## orthorhombic perovskite calcium iridate
r2SCAN results
mean Bader charge (Ca): 1.60 e
mean Bader charge (Ir): 1.72 e
mean Bader charge (O): -1.11 e

## CrUSe4 (chromium uranium selenide) (P2/m)
r²SCAN+rVV10 results
mean Bader charge (Cr): 1.24 e
mean Bader charge (U): 1.96 e
mean Bader charge (Se): -0.80 e

## α-calcium pentafluoroaluminate (C2/c)
r2SCAN results
mean Bader charge (Ca): 1.71 e
mean Bader charge (Al): 2.64 e
mean Bader charge (F): -0.87 e

## Ba-Rh-Ag-Au compound Ba6RhAgAu (P-31c)
r2SCAN results
mean Bader charge (Ba): 0.86 e
mean Bader charge (Rh): -1.99 e
mean Bader charge (Ag): -1.54 e
mean Bader charge (Au): -1.60 e

## TlCrP2O7 (P2_1/c)
r²SCAN+U results
mean Bader charge (Tl): 0.86 e
mean Bader charge (Cr): 2.03 e
mean Bader charge (P): 3.88 e
mean Bader charge (O): -1.52 e

## Sr2Zn3InGe4 (strontium zinc indium germanide) (P-4m2)
r2SCAN results
mean Bader charge (Sr): 1.41 e
mean Bader charge (Zn): 0.06 e
mean Bader charge (In): 0.25 e
mean Bader charge (Ge): -0.81 e

## Cs2K2IrO4 (cesium potassium iridium oxide) (C2/m)
r2SCAN results
mean Bader charge (Cs): 0.81 e
mean Bader charge (K): 0.83 e
mean Bader charge (Ir): 1.33 e
mean Bader charge (O): -1.15 e

## Ba2CoRuO6 (barium cobalt ruthenium oxide) (I4/mmm)
r²SCAN+U results
mean Bader charge (Ba): 1.60 e
mean Bader charge (Co): 1.55 e
mean Bader charge (Ru): 2.14 e
mean Bader charge (O): -1.15 e

## LiMgGaF6 (P42nm)
r2SCAN results
mean Bader charge (Li): 0.92 e
mean Bader charge (Mg): 1.80 e
mean Bader charge (Ga): 2.21 e
mean Bader charge (F): -0.82 e

## Zn-Al compound Zn17Al2 (R-3m)
r2SCAN results
mean Bader charge (Zn): -0.08 e
mean Bader charge (Al): 0.65 e

## Y4GaGeN (Cmcm)
r2SCAN results
mean Bader charge (Y): 1.65 e
mean Bader charge (Ga): -2.30 e
mean Bader charge (Ge): -2.28 e
mean Bader charge (N): -2.00 e

## Li3OsCl8 (lithium osmium chloride) (C222)
r2SCAN results
mean Bader charge (Li): 0.91 e
mean Bader charge (Os): 1.71 e
mean Bader charge (Cl): -0.56 e

## Au2BiSb3 (gold bismuth antimonide) (R-3)
r²SCAN+rVV10 results
mean Bader charge (Au): -0.68 e
mean Bader charge (Bi): 0.41 e
mean Bader charge (Sb): 0.32 e

## K3Ac2BiO6 (potassium actinium bismuth oxide) (C2/m)
r2SCAN results
mean Bader charge (K): 0.81 e
mean Bader charge (Bi): 1.74 e
mean Bader charge (Ac): 2.17 e
mean Bader charge (O): -1.42 e

## Gd-Np-Ru compound GdNpRu2 (P4/mmm)
r2SCAN results
mean Bader charge (Gd): 1.32 e
mean Bader charge (Np): 1.00 e
mean Bader charge (Ru): -1.16 e

## Rh3PtGe2 (Pmc21)
r2SCAN results
mean Bader charge (Rh): -0.25 e
mean Bader charge (Pt): -0.45 e
mean Bader charge (Ge): 0.60 e

## Mg-Ag-Bi compound Mg3Ag2Bi (P4/mmm)
r2SCAN results
mean Bader charge (Mg): 1.51 e
mean Bader charge (Ag): -1.75 e
mean Bader charge (Bi): -1.04 e

## ordered Cs0.5Rb1.5CdGe (Pm)
r2SCAN results
mean Bader charge (Cs): 0.65 e
mean Bader charge (Rb): 0.71 e
mean Bader charge (Cd): -0.24 e
mean Bader charge (Ge): -1.14 e

## Cs2SrPbCl6 (Fm-3m)
r²SCAN+rVV10 results
mean Bader charge (Cs): 0.90 e
mean Bader charge (Sr): 1.60 e
mean Bader charge (Pb): 1.34 e
mean Bader charge (Cl): -0.79 e

## Ca-La-Au compound Ca5LaAu6 (Cmmm)
r2SCAN results
mean Bader charge (Ca): 1.39 e
mean Bader charge (La): 1.49 e
mean Bader charge (Au): -1.41 e

## Cs5AsS4Br2 (Amm2)
r²SCAN+rVV10 results
mean Bader charge (Cs): 0.82 e
mean Bader charge (As): 1.24 e
mean Bader charge (S): -0.92 e
mean Bader charge (Br): -0.83 e

## Co-Zn-Al compound Co2ZnAl (P4/mmm)
r2SCAN results
mean Bader charge (Co): -0.97 e
mean Bader charge (Zn): 0.10 e
mean Bader charge (Al): 1.85 e

## Sr-Pd-Pt compound Sr6PdPt2 (P-31m)
r2SCAN results
mean Bader charge (Sr): 1.14 e
mean Bader charge (Pd): -2.58 e
mean Bader charge (Pt): -2.13 e

## Y-Zr-Cu compound YZr2Cu (P4mm)
r2SCAN results
mean Bader charge (Y): 1.17 e
mean Bader charge (Cu): -1.46 e